We ran r2SCAN meta-GGA on Sr4GaSn in C2/c, No. 15 and found that its free-carrier plasma frequency is 1.94 eV, its Fermi velocity vF (rms) is 4.68 ×10⁵ m/s, its interconnect figure of merit ρλ is 79.3 ×10⁻¹⁶ Ω m², its lowest plasma frequency ωp is 0.67 eV, its plasma frequency along the direction where it is highest is 3.15 eV and its ρ0λ along the best axis is 37.1 ×10⁻¹⁶ Ω m².
When La8P3Se4F in R-3m, No. 166 is calculated with r²SCAN+rVV10, the free-carrier plasma frequency is 2.81 eV, the Fermi velocity vF (rms) is 4.18 ×10⁵ m/s, the interconnect figure of merit ρλ is 28.0 ×10⁻¹⁶ Ω m², the lowest plasma frequency ωp is 2.74 eV, the plasma frequency along the direction where it is highest is 2.95 eV and the ρ0λ along the best axis is 25.3 ×10⁻¹⁶ Ω m².
When La2CuZn4Al3 in P-4m2, No. 115 is calculated with r2SCAN meta-GGA, the free-carrier plasma frequency is 4.49 eV, the Fermi velocity vF (rms) is 5.95 ×10⁵ m/s, the interconnect figure of merit ρλ is 15.6 ×10⁻¹⁶ Ω m², the lowest plasma frequency ωp is 4.24 eV, the plasma frequency along the direction where it is highest is 4.60 eV and the ρ0λ along the best axis is 14.0 ×10⁻¹⁶ Ω m².
We ran r2SCAN meta-GGA on Hf2Ir5GaB2 in P4/mbm, No. 127 and found that its free-carrier plasma frequency is 4.42 eV, its Fermi velocity vF (rms) is 5.83 ×10⁵ m/s, its interconnect figure of merit ρλ is 16.0 ×10⁻¹⁶ Ω m², its lowest plasma frequency ωp is 1.98 eV, its plasma frequency along the direction where it is highest is 7.12 eV and its ρ0λ along the best axis is 6.42 ×10⁻¹⁶ Ω m².
When ZrV4Ru5 in P4/mmm, No. 123 is calculated with r2SCAN meta-GGA, the free-carrier plasma frequency is 3.74 eV, the Fermi velocity vF (rms) is 2.97 ×10⁵ m/s, the interconnect figure of merit ρλ is 12.0 ×10⁻¹⁶ Ω m², the lowest plasma frequency ωp is 2.07 eV, the plasma frequency along the direction where it is highest is 4.33 eV and the ρ0λ along the best axis is 9.10 ×10⁻¹⁶ Ω m².
We ran r²SCAN+rVV10 on Ag2MgAlTe4 in I-4, No. 82 and found that its free-carrier plasma frequency is 2.04 eV, its Fermi velocity vF (rms) is 2.28 ×10⁵ m/s, its interconnect figure of merit ρλ is 31.2 ×10⁻¹⁶ Ω m², its lowest plasma frequency ωp is 2.00 eV, its plasma frequency along the direction where it is highest is 2.11 eV and its ρ0λ along the best axis is 29.8 ×10⁻¹⁶ Ω m².
When Ti2Mn in Cmcm is calculated with r2SCAN meta-GGA, the free-carrier plasma frequency is 3.67 eV, the Fermi velocity vF (rms) is 3.13 ×10⁵ m/s, the interconnect figure of merit ρλ is 12.3 ×10⁻¹⁶ Ω m², the lowest plasma frequency ωp is 1.95 eV, the plasma frequency along the direction where it is highest is 4.60 eV and the ρ0λ along the best axis is 7.66 ×10⁻¹⁶ Ω m².
We ran r2SCAN meta-GGA on ScRuAl4 in Pmma, No. 51 and found that its free-carrier plasma frequency is 3.85 eV, its Fermi velocity vF (rms) is 5.56 ×10⁵ m/s, its interconnect figure of merit ρλ is 19.3 ×10⁻¹⁶ Ω m², its lowest plasma frequency ωp is 3.33 eV, its plasma frequency along the direction where it is highest is 4.40 eV and its ρ0λ along the best axis is 15.2 ×10⁻¹⁶ Ω m².
We ran r2SCAN meta-GGA on Ag6AlSb in P4/mmm, No. 123 and found that its free-carrier plasma frequency is 6.16 eV, its Fermi velocity vF (rms) is 10.1 ×10⁵ m/s, its interconnect figure of merit ρλ is 13.9 ×10⁻¹⁶ Ω m², its lowest plasma frequency ωp is 5.01 eV, its plasma frequency along the direction where it is highest is 6.66 eV and its ρ0λ along the best axis is 12.0 ×10⁻¹⁶ Ω m².
When La5Al2Sb in I4/mcm is calculated with r2SCAN meta-GGA, the free-carrier plasma frequency is 1.81 eV, the Fermi velocity vF (rms) is 2.16 ×10⁵ m/s, the interconnect figure of merit ρλ is 35.7 ×10⁻¹⁶ Ω m², the lowest plasma frequency ωp is 1.67 eV, the plasma frequency along the direction where it is highest is 1.88 eV and the ρ0λ along the best axis is 32.5 ×10⁻¹⁶ Ω m².
We ran r2SCAN meta-GGA on PdCu6 in R-3m, No. 166 and found that its free-carrier plasma frequency is 7.23 eV, its Fermi velocity vF (rms) is 9.19 ×10⁵ m/s, its interconnect figure of merit ρλ is 8.87 ×10⁻¹⁶ Ω m², its lowest plasma frequency ωp is 6.84 eV, its plasma frequency along the direction where it is highest is 7.42 eV and its ρ0λ along the best axis is 8.52 ×10⁻¹⁶ Ω m².
We ran r2SCAN meta-GGA on YPd2B in P6_222, No. 180 and found that its free-carrier plasma frequency is 1.60 eV, its Fermi velocity vF (rms) is 2.63 ×10⁵ m/s, its interconnect figure of merit ρλ is 57.6 ×10⁻¹⁶ Ω m², its lowest plasma frequency ωp is 1.26 eV, its plasma frequency along the direction where it is highest is 2.12 eV and its ρ0λ along the best axis is 37.7 ×10⁻¹⁶ Ω m².
We ran r2SCAN meta-GGA on Ba2InZrO6 in Fm-3m, No. 225 and found that its free-carrier plasma frequency is 2.09 eV, its Fermi velocity vF (rms) is 2.12 ×10⁵ m/s, its interconnect figure of merit ρλ is 25.1 ×10⁻¹⁶ Ω m² and its spin polarization of the current is -100 %.
We ran r2SCAN meta-GGA on Sr3CaAg in Cm, No. 8 and found that its free-carrier plasma frequency is 1.79 eV, its Fermi velocity vF (rms) is 2.46 ×10⁵ m/s, its interconnect figure of merit ρλ is 43.3 ×10⁻¹⁶ Ω m², its lowest plasma frequency ωp is 1.54 eV, its plasma frequency along the direction where it is highest is 2.04 eV and its ρ0λ along the best axis is 35.7 ×10⁻¹⁶ Ω m².
We ran r²SCAN+rVV10 on Sr2SnSbS5 in Cmc2_1, No. 36 and found that its free-carrier plasma frequency is 2.33 eV, its Fermi velocity vF (rms) is 5.01 ×10⁵ m/s, its interconnect figure of merit ρλ is 55.7 ×10⁻¹⁶ Ω m², its lowest plasma frequency ωp is 0.26 eV, its plasma frequency along the direction where it is highest is 3.95 eV and its ρ0λ along the best axis is 20.3 ×10⁻¹⁶ Ω m².
We ran r2SCAN meta-GGA on Ni9Sn2Sb in P4/mmm, No. 123 and found that its free-carrier plasma frequency is 2.52 eV, its Fermi velocity vF (rms) is 3.12 ×10⁵ m/s, its interconnect figure of merit ρλ is 25.3 ×10⁻¹⁶ Ω m², its lowest plasma frequency ωp is 2.22 eV, its plasma frequency along the direction where it is highest is 2.65 eV and its ρ0λ along the best axis is 22.7 ×10⁻¹⁶ Ω m².
When MnNiAu in Cmcm, No. 63 is calculated with r2SCAN meta-GGA, the free-carrier plasma frequency is 4.07 eV, the Fermi velocity vF (rms) is 4.87 ×10⁵ m/s, the interconnect figure of merit ρλ is 15.0 ×10⁻¹⁶ Ω m², the lowest plasma frequency ωp is 3.75 eV, the plasma frequency along the direction where it is highest is 4.37 eV and the ρ0λ along the best axis is 13.4 ×10⁻¹⁶ Ω m².
We ran r2SCAN meta-GGA on Mg16ZnAl12 in I-43m, No. 217 and found that its free-carrier plasma frequency is 4.57 eV, its Fermi velocity vF (rms) is 7.04 ×10⁵ m/s and its interconnect figure of merit ρλ is 18.0 ×10⁻¹⁶ Ω m².
When Ag8Au3 in C2/m, No. 12 is calculated with r2SCAN meta-GGA, the free-carrier plasma frequency is 7.84 eV, the Fermi velocity vF (rms) is 12.7 ×10⁵ m/s, the interconnect figure of merit ρλ is 10.4 ×10⁻¹⁶ Ω m², the lowest plasma frequency ωp is 7.62 eV, the plasma frequency along the direction where it is highest is 8.04 eV and the ρ0λ along the best axis is 9.90 ×10⁻¹⁶ Ω m².
When Li4Gd3Si4 in Immm, No. 71 is calculated with r2SCAN meta-GGA, the free-carrier plasma frequency is 2.38 eV, the Fermi velocity vF (rms) is 4.55 ×10⁵ m/s, the interconnect figure of merit ρλ is 41.1 ×10⁻¹⁶ Ω m², the lowest plasma frequency ωp is 1.61 eV, the plasma frequency along the direction where it is highest is 3.25 eV and the ρ0λ along the best axis is 22.1 ×10⁻¹⁶ Ω m².
We ran r2SCAN meta-GGA on HfIr4Zn2Sn in P4/mmm, No. 123 and found that its free-carrier plasma frequency is 4.07 eV, its Fermi velocity vF (rms) is 6.18 ×10⁵ m/s, its interconnect figure of merit ρλ is 19.9 ×10⁻¹⁶ Ω m², its lowest plasma frequency ωp is 3.55 eV, its plasma frequency along the direction where it is highest is 4.96 eV and its ρ0λ along the best axis is 12.2 ×10⁻¹⁶ Ω m².
We ran r2SCAN meta-GGA on MgHfTi in Cmcm and found that its free-carrier plasma frequency is 2.78 eV, its Fermi velocity vF (rms) is 3.05 ×10⁵ m/s, its interconnect figure of merit ρλ is 20.3 ×10⁻¹⁶ Ω m², its lowest plasma frequency ωp is 2.58 eV, its plasma frequency along the direction where it is highest is 3.15 eV and its ρ0λ along the best axis is 15.7 ×10⁻¹⁶ Ω m².
We ran r²SCAN+U on CeYb(PO4)2 in C2 and found that its free-carrier plasma frequency is 0.07 eV, its Fermi velocity vF (rms) is 0.05 ×10⁵ m/s, its interconnect figure of merit ρλ is 578 ×10⁻¹⁶ Ω m², its lowest plasma frequency ωp is 0.04 eV, its plasma frequency along the direction where it is highest is 0.08 eV and its ρ0λ along the best axis is 435 ×10⁻¹⁶ Ω m².
When Y3Zn in Immm, No. 71 is calculated with r2SCAN meta-GGA, the free-carrier plasma frequency is 2.82 eV, the Fermi velocity vF (rms) is 2.92 ×10⁵ m/s, the interconnect figure of merit ρλ is 20.1 ×10⁻¹⁶ Ω m², the lowest plasma frequency ωp is 2.39 eV, the plasma frequency along the direction where it is highest is 3.29 eV and the ρ0λ along the best axis is 17.0 ×10⁻¹⁶ Ω m².
We ran r2SCAN meta-GGA on Ca8Ir2Pd in Cm and found that its free-carrier plasma frequency is 2.35 eV, its Fermi velocity vF (rms) is 3.12 ×10⁵ m/s, its interconnect figure of merit ρλ is 29.6 ×10⁻¹⁶ Ω m², its lowest plasma frequency ωp is 2.02 eV, its plasma frequency along the direction where it is highest is 2.73 eV and its ρ0λ along the best axis is 23.0 ×10⁻¹⁶ Ω m².
We ran r2SCAN meta-GGA on Y3Ni4In4 in Immm and found that its free-carrier plasma frequency is 3.61 eV, its Fermi velocity vF (rms) is 3.78 ×10⁵ m/s, its interconnect figure of merit ρλ is 15.7 ×10⁻¹⁶ Ω m², its lowest plasma frequency ωp is 2.78 eV, its plasma frequency along the direction where it is highest is 4.67 eV and its ρ0λ along the best axis is 9.48 ×10⁻¹⁶ Ω m².
When Y3Ag4Al2 in C2/m is calculated with r2SCAN meta-GGA, the free-carrier plasma frequency is 3.76 eV, the Fermi velocity vF (rms) is 4.46 ×10⁵ m/s, the interconnect figure of merit ρλ is 16.7 ×10⁻¹⁶ Ω m², the lowest plasma frequency ωp is 3.21 eV, the plasma frequency along the direction where it is highest is 4.30 eV and the ρ0λ along the best axis is 13.4 ×10⁻¹⁶ Ω m².
We ran r²SCAN+rVV10 on Mn3RhTe8 in R-3m, No. 166 and found that its free-carrier plasma frequency is 3.22 eV, its Fermi velocity vF (rms) is 5.30 ×10⁵ m/s, its interconnect figure of merit ρλ is 26.6 ×10⁻¹⁶ Ω m², its lowest plasma frequency ωp is 2.43 eV, its plasma frequency along the direction where it is highest is 3.55 eV and its ρ0λ along the best axis is 22.4 ×10⁻¹⁶ Ω m².
When Zr3CuGa3 in C2/m, No. 12 is calculated with r2SCAN meta-GGA, the free-carrier plasma frequency is 2.47 eV, the Fermi velocity vF (rms) is 2.90 ×10⁵ m/s, the interconnect figure of merit ρλ is 25.9 ×10⁻¹⁶ Ω m², the lowest plasma frequency ωp is 2.28 eV, the plasma frequency along the direction where it is highest is 2.69 eV and the ρ0λ along the best axis is 21.9 ×10⁻¹⁶ Ω m².
We ran r2SCAN meta-GGA on Y2Au3Sn in Pmm2 and found that its free-carrier plasma frequency is 4.32 eV, its Fermi velocity vF (rms) is 6.01 ×10⁵ m/s, its interconnect figure of merit ρλ is 17.0 ×10⁻¹⁶ Ω m², its lowest plasma frequency ωp is 3.08 eV, its plasma frequency along the direction where it is highest is 5.54 eV and its ρ0λ along the best axis is 11.0 ×10⁻¹⁶ Ω m².
When LaAgIn2 in Cmcm is calculated with r2SCAN meta-GGA, the free-carrier plasma frequency is 3.29 eV, the Fermi velocity vF (rms) is 4.40 ×10⁵ m/s, the interconnect figure of merit ρλ is 22.9 ×10⁻¹⁶ Ω m², the lowest plasma frequency ωp is 2.95 eV, the plasma frequency along the direction where it is highest is 3.63 eV and the ρ0λ along the best axis is 18.8 ×10⁻¹⁶ Ω m².
We ran r2SCAN meta-GGA on Sr6MgAg5 in Immm, No. 71 and found that its free-carrier plasma frequency is 4.55 eV, its Fermi velocity vF (rms) is 5.28 ×10⁵ m/s, its interconnect figure of merit ρλ is 13.5 ×10⁻¹⁶ Ω m², its lowest plasma frequency ωp is 4.26 eV, its plasma frequency along the direction where it is highest is 4.76 eV and its ρ0λ along the best axis is 12.1 ×10⁻¹⁶ Ω m².